First-principles data

Formula & Space group & Method & Net moment per formula unit [μB] \\
\hline
Li5NbO4 & #2 & r²SCAN & 0.00 \\